We ran r²SCAN on fergusonite praseodymium orthoniobate (PrNbO4) and found that its constant-volume heat capacity at 50 K is 19.8 J/(mol K), its constant-volume heat capacity at 100 K is 52.2 J/(mol K), its constant-volume heat capacity at 200 K is 93.6 J/(mol K), its constant-volume heat capacity at 298 K is 115.2 J/(mol K), its constant-volume heat capacity at 600 K is 138.6 J/(mol K) and its constant-volume heat capacity at 1000 K is 145.2 J/(mol K). When Mg4In2N [I41/amd] is calculated with r²SCAN, the constant-volume heat capacity at 50 K is 39.9 J/(mol K), the constant-volume heat capacity at 100 K is 92.4 J/(mol K), the constant-volume heat capacity at 200 K is 140.7 J/(mol K), the constant-volume heat capacity at 298 K is 156.8 J/(mol K), the constant-volume heat capacity at 600 K is 170.1 J/(mol K) and the constant-volume heat capacity at 1000 K is 172.9 J/(mol K). When Sc4BiS2 [Cmcm] is calculated with r²SCAN, the constant-volume heat capacity at 50 K is 41.3 J/(mol K), the constant-volume heat capacity at 100 K is 94.5 J/(mol K), the constant-volume heat capacity at 200 K is 143.5 J/(mol K), the constant-volume heat capacity at 298 K is 158.9 J/(mol K), the constant-volume heat capacity at 600 K is 170.1 J/(mol K) and the constant-volume heat capacity at 1000 K is 172.9 J/(mol K). We ran r²SCAN on orthorhombic CoNbB2 [Pnma, #62] and found that its constant-volume heat capacity at 50 K is 6.0 J/(mol K), its constant-volume heat capacity at 100 K is 25.2 J/(mol K), its constant-volume heat capacity at 200 K is 54.4 J/(mol K), its constant-volume heat capacity at 298 K is 71.6 J/(mol K), its constant-volume heat capacity at 600 K is 90.8 J/(mol K) and its constant-volume heat capacity at 1000 K is 96.4 J/(mol K). We ran r2SCAN+rVV10 on I-copper tungsten selenide (Cu2WSe4) and found that its constant-volume heat capacity at 50 K is 59.5 J/(mol K), its constant-volume heat capacity at 100 K is 113.4 J/(mol K), its constant-volume heat capacity at 200 K is 153.3 J/(mol K), its constant-volume heat capacity at 298 K is 164.5 J/(mol K), its constant-volume heat capacity at 600 K is 172.2 J/(mol K) and its constant-volume heat capacity at 1000 K is 173.6 J/(mol K). When SnB4O7 [Pmn21] is calculated with r²SCAN, the constant-volume heat capacity at 50 K is 17 J/(mol K), the constant-volume heat capacity at 100 K is 44 J/(mol K), the constant-volume heat capacity at 200 K is 103 J/(mol K), the constant-volume heat capacity at 298 K is 155 J/(mol K), the constant-volume heat capacity at 600 K is 241 J/(mol K) and the constant-volume heat capacity at 1000 K is 275 J/(mol K). As measured, GaSe (P63/mmc) has a heat capacity of 48.5 J/(mol K) (298 K). When beta-GaSe [P63/mmc] is calculated with r2SCAN+rVV10, the constant-volume heat capacity at 50 K is 15.8 J/(mol K), the constant-volume heat capacity at 100 K is 31.8 J/(mol K), the constant-volume heat capacity at 200 K is 43.6 J/(mol K), the constant-volume heat capacity at 298 K is 46.8 J/(mol K), the constant-volume heat capacity at 600 K is 49.2 J/(mol K) and the constant-volume heat capacity at 1000 K is 49.6 J/(mol K). We ran r2SCAN+U on tetragonal VZnMg6O8 [P4/mmm, #123] and found that its constant-volume heat capacity at 50 K is 13 J/(mol K), its constant-volume heat capacity at 100 K is 82 J/(mol K), its constant-volume heat capacity at 200 K is 227 J/(mol K), its constant-volume heat capacity at 298 K is 302 J/(mol K), its constant-volume heat capacity at 600 K is 371 J/(mol K) and its constant-volume heat capacity at 1000 K is 389 J/(mol K).